- BiPtTe (P2$_{1}$/m): r²SCAN+rVV10 states at Fermi level with spin-orbit coupling 0.42 per eV per atom
- Sc$_{3}$GeTe$_{2}$ (Fddd): r2SCAN states at Fermi level with spin-orbit coupling 0.43 per eV per atom